According to r2SCAN, Lu4NO3 (Pm-3m, #221) has a unit cell volume of 102.7 Å³ and a number of formula units Z of 1.
At the PBE+D3(BJ) level, Bi6Te5Se (P3m1, #156) shows a unit cell volume of 394.3 Å³ and a number of formula units Z of 1.
According to PBEsol, RbAgI2O6 (Pm, #6) has a unit cell volume (10 atoms) of 177.9 Å³ and a volume per atom of 17.79 Å³.
At the r2SCAN level, MgAu2O4 (I41/a, #88) shows a unit cell volume of 331.4 Å³ and a number of formula units Z of 4.
At the r2SCAN+rVV10 level, Ba2AuSnSe5 (Cmc21, #36) shows a unit cell volume (36 atoms) of 1023 Å³.
According to PBE, Sc2YN3 (Immm) has a unit cell volume (Z = 2) of 151.3 Å³ and a volume per atom of 12.61 Å³.
At the r2SCAN+rVV10 level, TlAgS (P21/m, #11) shows a unit cell volume of 146.3 Å³, a number of formula units Z of 2 and a volume per atom of 24.39 Å³.
At the r2SCAN level, MgP2 (Pa-3, #205) shows a unit cell volume (12 atoms) of 255.0 Å³.